Formula, Space group, System, Theory, Remark, Result, experimental value
CdMn2Si, P4/mmm, -, r2SCAN meta-GGA, -, DOS near EF (about ±0.2 eV) 0.509 states/eV per atom; ⟨vF⟩ 4.018 10⁵ m/s; degree of spin polarisation around EF -15.29 %; maximum spin magnetic moment on a single atom 2.974 Bohr magnetons, -
Fe2O9PbSr3, P-3m1, -, PBEsol+DMFT, -, largest lasting magnetic moment of any d shell in the paramagnetic regime 3.756 Bohr magnetons; largest instantaneous d-shell magnetic moment 3.917 Bohr magnetons, -
C14H12ClCoN11, P21, -, r²SCAN+rVV10, -, second-order elastic constant C44 8.4 GPa; second-order elastic constant C55 18.2 GPa; second-order elastic constant C66 4.9 GPa; second-order elastic constant C15 -19.8 GPa; second-order elastic constant C25 2.6 GPa; second-order elastic constant C35 -9.3 GPa, -
Ca5MgS6, C2/m, at 300 K, r2SCAN meta-GGA, -, κ_lat 8.4 W/m·K; isotope-pure lattice thermal conductivity (LTC) 8.5 W/m·K; κL at 100 nm grain size 5.5 W/m·K; lattice thermal diffusivity αL 4.9 mm²/s; volumetric heat capacity at constant volume 1.72 MJ/(m³ K); heat-capacity-weighted phonon–phonon linewidth in per cent of frequency 1.4, -
Sc2Co2Si, C2/c, -, MACE-MPA-0 (machine-learned potential), -, softest optical mode frequency at q = 0 (negative if unstable) 116.2 cm-1, -
Al5Ir3La, Pnma, -, r2SCAN meta-GGA, -, lanthanum 5d occupation number per atom 2.2; band center ε_5d − EF of occupied La states -2.48 eV; lanthanum 4f occupation number per atom 0.2; band center ε_4f − EF of occupied La states -1.71 eV; iridium 5d occupation number per atom 8.2; band center ε_5d − EF of occupied Ir states -2.88 eV, -
F2ILa, R-3m, -, HSE06+BSE, doubtful, binding energy Eb of the lowest-energy direct exciton 0.914 eV; energy of the lowest optically active exciton 3.931 eV; refractive index at 589 nm including excitonic effects 2.007, -
C16H17BrClNO2, P-1, -, r²SCAN+rVV10, -, E_above_hull 220 meV per atom; atomization energy per atom 4.80 eV atom⁻¹; mass density 1.62 g/cm³, -
CErN2O2Y, P3m1, -, r2SCAN meta-GGA, -, electron effective mass m* 0.76 mₑ, -
ordered YPt2In0.5Ga1.5, P-4m2, -, r2SCAN meta-GGA, -, plasma energy ħω_p 4.52 eV; r.m.s. Fermi speed 5.64 ×10⁵ m/s; ρ·λ 14.5 ×10⁻¹⁶ Ω m²; lowest free-carrier plasma energy 3.71 eV; plasma frequency along the direction where it is highest 4.88 eV; best-axis ρλ 12.4 ×10⁻¹⁶ Ω m², -
aluminium sulphide, I4_1md, -, PBEsol0, -, "calculated direct gap Eg,dir 4.846 eV", "Al2S3 (α, P61): band gap = 4.1 eV (300 K)"
Cu5PuBr12, C2/m, -, r²SCAN+U+rVV10, -, mean Bader atomic volume of copper 12.5 Å³; mean Bader atomic volume of plutonium 19.1 Å³; mean Bader atomic volume of bromine 31.7 Å³, -